Calculated properties

orthorhombic BaAuGe2 (barium gold germanide) in Cmcm, orthorhombic | DFT-r2SCAN | interband ε2 (0.5 eV): 4.4 | interband ε2 (0.75 eV): 8.0 | interband ε2 (1 eV): 11 | interband ε2 (1.25 eV): 18 | interband ε2 (1.5 eV): 22 | interband ε2 (2 eV): 13